DFT results

Q: What does PBEsol with spin–orbit coupling give for CaLiPb (space group P6̄m2)?
A: The temperature coefficient of resistivity at room temperature is 0.36 % per K, the specific electrical resistance at 77 K is 15 μΩ cm, the ρ_wire (8 nm, 300 K, best of three axes) is 110 μΩ cm, the current-weighted MFP at room temperature is 5.6 nm, the transport relaxation time τtr (Drude model, 300 K) is 14 fs and the electronic thermal conductivity LσT at room temperature (Wiedemann–Franz) is 9.6 W/m-K.

Task: estimate the DFT (r2SCAN) result for AlC₄Ti₃ (space group Pm3̄m).
Answer: temperature coefficient of resistivity at room temperature 0.50 % per K, specific electrical resistance at 77 K 0.77 μΩ cm, ρ_wire (8 nm, 300 K, best of three axes) 29 μΩ cm, current-weighted MFP at room temperature 8.1 nm, transport relaxation time τtr (Drude model, 300 K) 13 fs and electronic thermal conductivity LσT at room temperature (Wiedemann–Franz) 43 W/m-K

Task: estimate the DFT (PBEsol) result for Nd₂Ni₇P₄ (space group Pmn2₁).
Answer: temperature coefficient of resistivity at room temperature 0.38 % per K, specific electrical resistance at 77 K 12 μΩ cm, ρ_wire (8 nm, 300 K, best of three axes) 92 μΩ cm, current-weighted MFP at room temperature 3.1 nm, transport relaxation time τtr (Drude model, 300 K) 13 fs and electronic thermal conductivity LσT at room temperature (Wiedemann–Franz) 7.9 W/m-K

Task: estimate the DFT (r2SCAN) result for CuPdSi₂Y (space group I4̄m2).
Answer: temperature coefficient of resistivity at room temperature 0.38 % per K, specific electrical resistance at 77 K 1.5 μΩ cm, ρ_wire (8 nm, 300 K, best of three axes) 18 μΩ cm, current-weighted MFP at room temperature 12 nm, transport relaxation time τtr (Drude model, 300 K) 14 fs and electronic thermal conductivity LσT at room temperature (Wiedemann–Franz) 66 W/m-K

Task: estimate the DFT (r2SCAN) result for Ga₂Ni₃Sc (space group P6₃/mmc).
Answer: temperature coefficient of resistivity at room temperature 0.37 % per K, specific electrical resistance at 77 K 1.8 μΩ cm, ρ_wire (8 nm, 300 K, best of three axes) 19 μΩ cm, current-weighted MFP at room temperature 11 nm, transport relaxation time τtr (Drude model, 300 K) 20 fs and electronic thermal conductivity LσT at room temperature (Wiedemann–Franz) 59 W/m-K

Q: What does DFT (r2SCAN) give for AsSb₃Zr₅ (space group P6₃/mcm)?
A: The temperature coefficient of resistivity at room temperature is 0.36 % per K, the specific electrical resistance at 77 K is 13 μΩ cm, the ρ_wire (8 nm, 300 K, best of three axes) is 66 μΩ cm, the current-weighted MFP at room temperature is 2.7 nm, the transport relaxation time τtr (Drude model, 300 K) is 6.1 fs and the electronic thermal conductivity LσT at room temperature (Wiedemann–Franz) is 9.7 W/m-K.